Calculated properties

1. hexagonal WVSe$_{4}$ (tungsten vanadium selenide) in P$\bar{6}$m2, no. 187: PBEsol magnetic moment 0.83 μB/formula unit
2. tetragonal Mn$_{2}$Cu$_{9}$Sb (manganese copper antimonide) in P4/mmm, no. 123: PBEsol (remark: another spin order may be lower) total magnetic moment per formula unit 8.30 μB
3. cubic intermetallic DyHg in Pm$\bar{3}$m, no. 221: r2SCAN (remark: 4f moments left out) net magnetic moment 0.00 μB per formula unit
4. rhombohedral TlAcTe$_{2}$ (thallium actinium telluride) in R$\bar{3}$m, no. 166: r²SCAN+rVV10 net moment 0.00 μB per formula unit